Simulation summary

1. KMn(SeO₄)₂ in P1̄: r²SCAN single-crystal elastic constant C44 19.7 GPa, single-crystal elastic constant C55 17.6 GPa, single-crystal elastic constant C66 29.1 GPa, single-crystal elastic constant C14 2.9 GPa, single-crystal elastic constant C15 9.1 GPa, single-crystal elastic constant C16 -10.6 GPa
2. ZrNbZn4 in F-43m: r²SCAN single-crystal elastic constant C11 240 GPa, single-crystal elastic constant C12 77.2 GPa, single-crystal elastic constant C44 73.2 GPa
3. Ag₂O(SO₄) in C2/m: r²SCAN single-crystal elastic constant C44 7.2 GPa, single-crystal elastic constant C55 44.3 GPa, single-crystal elastic constant C66 10.4 GPa, single-crystal elastic constant C15 37.4 GPa, single-crystal elastic constant C25 25.4 GPa, single-crystal elastic constant C35 44.1 GPa
4. La₂IrGa₃ in Cm: r²SCAN single-crystal elastic constant C44 39.1 GPa, single-crystal elastic constant C55 27.8 GPa, single-crystal elastic constant C66 23.5 GPa, single-crystal elastic constant C15 -8.2 GPa, single-crystal elastic constant C25 15.8 GPa, single-crystal elastic constant C35 -3.7 GPa
5. La₅B₂N₆ in C2/m: r²SCAN single-crystal elastic constant C46 1.6 GPa
6. scandium(II) oxide (ScO) in P6₃/m: r²SCAN single-crystal elastic constant C11 167 GPa, single-crystal elastic constant C12 59.8 GPa, single-crystal elastic constant C13 95.2 GPa, single-crystal elastic constant C33 204 GPa, single-crystal elastic constant C44 24.7 GPa
7. La₂Pd₃PtAl₄ in P4̄m2: r²SCAN (remark: elastically unstable) single-crystal elastic constant C11 149 GPa, single-crystal elastic constant C12 72.1 GPa, single-crystal elastic constant C13 96.0 GPa, single-crystal elastic constant C33 138 GPa, single-crystal elastic constant C44 34.4 GPa, single-crystal elastic constant C66 -3.2 GPa
8. Gd₂Pt₃InGa₄ in Cmc2₁: r²SCAN single-crystal elastic constant C44 35.2 GPa, single-crystal elastic constant C55 41.9 GPa, single-crystal elastic constant C66 49.1 GPa
9. CuMgMn3O8 in Cm: r²SCAN+U and HSE06 single-crystal elastic constant C46 28.5 GPa
10. La₃Mg₃AuIn₂ in P6̄2m: r²SCAN single-crystal elastic constant C11 70.3 GPa, single-crystal elastic constant C12 32.1 GPa, single-crystal elastic constant C13 47.2 GPa, single-crystal elastic constant C33 75.3 GPa, single-crystal elastic constant C44 39.5 GPa
11. Ca₂Rh₃Al in R3̄m: r²SCAN single-crystal elastic constant C11 193 GPa, single-crystal elastic constant C12 79.8 GPa, single-crystal elastic constant C13 73.9 GPa, single-crystal elastic constant C33 192 GPa, single-crystal elastic constant C44 34.4 GPa, single-crystal elastic constant C14 8.4 GPa
12. HfTa₁₄Nb in Cmmm: r²SCAN single-crystal elastic constant C11 254 GPa, single-crystal elastic constant C12 164 GPa, single-crystal elastic constant C13 162 GPa, single-crystal elastic constant C22 274 GPa, single-crystal elastic constant C23 139 GPa, single-crystal elastic constant C33 276 GPa
13. SrAu₆Zn₆ in Immm: r²SCAN single-crystal elastic constant C11 155 GPa, single-crystal elastic constant C12 77.4 GPa, single-crystal elastic constant C13 72.1 GPa, single-crystal elastic constant C22 191 GPa, single-crystal elastic constant C23 86.3 GPa, single-crystal elastic constant C33 133 GPa
14. VNiP2 in Pnma: r²SCAN single-crystal elastic constant C11 307 GPa, single-crystal elastic constant C12 115 GPa, single-crystal elastic constant C13 106 GPa, single-crystal elastic constant C22 371 GPa, single-crystal elastic constant C23 128 GPa, single-crystal elastic constant C33 300 GPa
15. DyPdSn in Pnma: r²SCAN single-crystal elastic constant C44 42.5 GPa, single-crystal elastic constant C55 43.0 GPa, single-crystal elastic constant C66 38.6 GPa
16. SrCa3Ir in C2/m: r²SCAN single-crystal elastic constant C11 50.4 GPa, single-crystal elastic constant C12 15.7 GPa, single-crystal elastic constant C13 15.4 GPa, single-crystal elastic constant C22 63.0 GPa, single-crystal elastic constant C23 14.2 GPa, single-crystal elastic constant C33 45.4 GPa